First-principles data

* LaZn3As3 (lanthanum zinc arsenide) (P6_3/mmc): G0W0 from r2SCAN (with r2SCAN's spin-orbit coupling added) computed minimum direct band gap (G0W0+SOC) 1.10 eV, computed difference between the direct and fundamental band gaps (G0W0+SOC) 0.57 eV
* Cs3Sn2I7 (cesium tin iodide) (I4/mmm): G0W0 from r2SCAN (with r2SCAN's spin-orbit coupling added) computed minimum direct band gap (G0W0+SOC) 1.27 eV, computed difference between the direct and fundamental band gaps (G0W0+SOC) 0.00 eV